Formula & Space group & Method & Remark & Ratio of the best direction's lattice thermal conductivity to the worst's at 300 K by the Boltzmann equation in r2SCAN+U & Lattice thermal conductivity in its worst direction at 300 K by the Boltzmann equation in r2SCAN+U [W/(m K)] & Mean lattice thermal conductivity at 300 K by the Boltzmann equation in r2SCAN+U [W/(m K)] \\
\hline
MgV4O10 & P-1 & Boltzmann equation in r²SCAN+U & without scattering by spins & 1.52 & 6.98 & 9.01 \\